DFT results

Within r2SCAN, Ca₆CuIn₅ (space group Cmmm) is found to have an energy above the convex hull of 47 meV per atom, an E_coh of 2.83 eV/atom, a DOS at the Fermi level of 0.53 per eV per atom, a Sommerfeld parameter γ from the bare DOS at EF of 14.9 mJ/(mol K²) and a D_calc of 4.44 g/cm3.
Within r2SCAN, BaRu2Ga9 (space group P6/mmm) is found to have an energy above the convex hull of 65 meV per atom, an E_coh of 3.74 eV/atom, a DOS at the Fermi level of 0.34 per eV per atom, a Sommerfeld parameter γ from the bare DOS at EF of 9.6 mJ/(mol K²) and a D_calc of 7.06 g/cm3.
La₃MgPt₈ (space group R3m) was studied in r2SCAN, where its energy above the convex hull equals 28 meV per atom, its E_coh equals 5.98 eV/atom, its DOS at the Fermi level equals 0.43 per eV per atom, its Sommerfeld parameter γ from the bare DOS at EF equals 12.1 mJ/(mol K²), its D_calc equals 14.31 g/cm3 and its ΔHf (incl. SOC) equals -1.046 eV/atom.
Ti₃WMn₂ (space group P4/mmm) was studied in r2SCAN, where its energy above the convex hull equals 54 meV per atom, its E_coh equals 4.79 eV/atom, its DOS at the Fermi level equals 1.06 per eV per atom, its Sommerfeld parameter γ from the bare DOS at EF equals 15.06 mJ/(mol K²), its D_calc equals 7.83 g/cm3 and its ΔHf (incl. SOC) equals -0.041 eV/atom.
TaRhAu (space group Imm2) was studied in r2SCAN, where its energy above the convex hull equals 0.0 meV per atom, its E_coh equals 6.00 eV/atom, its DOS at the Fermi level equals 0.41 per eV per atom, its Sommerfeld parameter γ from the bare DOS at EF equals 2.91 mJ/(mol K²), its D_calc equals 16.43 g/cm3 and its ΔHf (incl. SOC) equals -0.422 eV/atom.
Within r2SCAN, Pd8Cu3 (space group C2/m) is found to have an energy above the convex hull of 12 meV per atom, an E_coh of 4.10 eV/atom, a DOS at the Fermi level of 1.11 per eV per atom, a Sommerfeld parameter γ from the bare DOS at EF of 28.7 mJ/(mol K²) and a D_calc of 11.16 g/cm3.
Cs₂MgZn₃F₁₂ (space group R3̄m) was studied in r2SCAN, where its energy above the convex hull equals 5 meV per atom, its E_coh equals 3.67 eV/atom, its DOS at the Fermi level equals 0.27 per eV per atom, its Sommerfeld parameter γ from the bare DOS at EF equals 11.5 mJ/(mol K²) and its D_calc equals 4.35 g/cm3.
Within r2SCAN, ScMnRh₂ (space group P4/mmm) is found to have an energy above the convex hull of 0.0 meV per atom, an E_coh of 5.33 eV/atom, a DOS at the Fermi level of 0.39 per eV per atom, a Sommerfeld parameter γ from the bare DOS at EF of 3.68 mJ/(mol K²) and a D_calc of 8.36 g/cm3.
YbPdH₃ (space group Pm3̄m) was studied in r2SCAN, where its energy above the convex hull equals 12 meV per atom, its E_coh equals 3.19 eV/atom, its DOS at the Fermi level equals 0.26 per eV per atom, its Sommerfeld parameter γ from the bare DOS at EF equals 3.10 mJ/(mol K²), its D_calc equals 9.32 g/cm3 and its ΔHf (incl. SOC) equals -0.558 eV/atom.
Y₂Zn₄GaAl₃ (space group P4̄m2) was studied in r2SCAN, where its energy above the convex hull equals 47 meV per atom, its E_coh equals 3.21 eV/atom, its DOS at the Fermi level equals 0.23 per eV per atom, its Sommerfeld parameter γ from the bare DOS at EF equals 5.4 mJ/(mol K²) and its D_calc equals 5.39 g/cm3.
Within r2SCAN, Ca₂Co₃Ga₉ (space group C2/c) is found to have an energy above the convex hull of 35 meV per atom, an E_coh of 3.47 eV/atom, a DOS at the Fermi level of 0.38 per eV per atom, a Sommerfeld parameter γ from the bare DOS at EF of 12.5 mJ/(mol K²) and a D_calc of 6.70 g/cm3.
TaNbCu₂Al₂ (space group Amm2) was studied in r2SCAN, where its energy above the convex hull equals 37 meV per atom, its E_coh equals 5.21 eV/atom, its DOS at the Fermi level equals 0.45 per eV per atom, its Sommerfeld parameter γ from the bare DOS at EF equals 6.42 mJ/(mol K²), its D_calc equals 8.72 g/cm3 and its ΔHf (incl. SOC) equals -0.312 eV/atom.
Within r2SCAN+rVV10, NbVS5 (space group P21/m) is found to have an energy above the convex hull of 0.0 meV per atom, an E_coh of 4.89 eV/atom, a DOS at the Fermi level of 0.27 per eV per atom, a Sommerfeld parameter γ from the bare DOS at EF of 4.48 mJ/(mol K²) and a D_calc of 3.82 g/cm3.
Within r2SCAN, Ba₇IrAu₃ (space group Cm) is found to have an energy above the convex hull of 59 meV per atom, an E_coh of 3.35 eV/atom, a DOS at the Fermi level of 0.60 per eV per atom, a Sommerfeld parameter γ from the bare DOS at EF of 15.4 mJ/(mol K²), a D_calc of 6.56 g/cm3 and a ΔHf (incl. SOC) of -0.461 eV/atom.
IrBr3Cl (space group Cc) was studied in r2SCAN+rVV10, where its energy above the convex hull equals 50 meV per atom, its E_coh equals 3.03 eV/atom, its DOS at the Fermi level equals 0.37 per eV per atom, its Sommerfeld parameter γ from the bare DOS at EF equals 4.30 mJ/(mol K²), its D_calc equals 5.96 g/cm3 and its ΔHf (incl. SOC) equals -0.376 eV/atom.
MnV3O8 (space group Cm) was studied in r2SCAN+U, where its energy above the convex hull equals 47 meV per atom, its DOS at the Fermi level equals 0.11 per eV per atom, its Sommerfeld parameter γ from the bare DOS at EF equals 3.2 mJ/(mol K²) and its D_calc equals 4.03 g/cm3.
Within r2SCAN+rVV10, Pd₃RhTe₈ (space group C2/m) is found to have an energy above the convex hull of 1 meV per atom, an E_coh of 3.65 eV/atom, a DOS at the Fermi level of 0.33 per eV per atom, a Sommerfeld parameter γ from the bare DOS at EF of 9.2 mJ/(mol K²), a D_calc of 8.18 g/cm3 and a ΔHf (incl. SOC) of -0.378 eV/atom.
Ta₃Mn₃N (space group I4₁md) was studied in r2SCAN, where its energy above the convex hull equals 0.0 meV per atom, its E_coh equals 5.98 eV/atom, its DOS at the Fermi level equals 0.41 per eV per atom, its Sommerfeld parameter γ from the bare DOS at EF equals 6.79 mJ/(mol K²), its D_calc equals 12.5 g/cm3 and its ΔHf (incl. SOC) equals -0.508 eV/atom.
SrCa₂Cu₂ (space group P4/mbm) was studied in r2SCAN, where its energy above the convex hull equals 85 meV per atom, its E_coh equals 2.75 eV/atom, its DOS at the Fermi level equals 0.87 per eV per atom, its Sommerfeld parameter γ from the bare DOS at EF equals 10.25 mJ/(mol K²) and its D_calc equals 3.50 g/cm3.
SrCu₂P₄ (space group Fddd) was studied in r2SCAN, where its energy above the convex hull equals 0.0 meV per atom, its E_coh equals 3.85 eV/atom, its DOS at the Fermi level equals 0.12 per eV per atom, its Sommerfeld parameter γ from the bare DOS at EF equals 2.03 mJ/(mol K²) and its D_calc equals 4.44 g/cm3.
Within r2SCAN, BaCaPt₂Sn₄ (space group Amm2) is found to have an energy above the convex hull of 78 meV per atom, an E_coh of 4.32 eV/atom, a DOS at the Fermi level of 0.34 per eV per atom, a Sommerfeld parameter γ from the bare DOS at EF of 6.40 mJ/(mol K²), a D_calc of 8.48 g/cm3 and a ΔHf (incl. SOC) of -0.741 eV/atom.
Within r2SCAN, Ni₃Sn₅Sb (space group P2/m) is found to have an energy above the convex hull of 77 meV per atom, an E_coh of 3.73 eV/atom, a DOS at the Fermi level of 0.42 per eV per atom, a Sommerfeld parameter γ from the bare DOS at EF of 8.82 mJ/(mol K²), a D_calc of 7.92 g/cm3 and a ΔHf (incl. SOC) of -0.083 eV/atom.
Within r2SCAN, MnGeO (space group P1) is found to have an energy above the convex hull of 285 meV per atom, an E_coh of 4.31 eV/atom, a DOS at the Fermi level of 0.27 per eV per atom, a Sommerfeld parameter γ from the bare DOS at EF of 1.92 mJ/(mol K²) and a D_calc of 5.37 g/cm3.
Within r2SCAN+rVV10, ZrSnSe₃S (space group Pmn2₁) is found to have an energy above the convex hull of 96 meV per atom, an E_coh of 4.41 eV/atom, a DOS at the Fermi level of 0.11 per eV per atom, a Sommerfeld parameter γ from the bare DOS at EF of 1.50 mJ/(mol K²), a D_calc of 5.14 g/cm3 and a ΔHf (incl. SOC) of -0.965 eV/atom.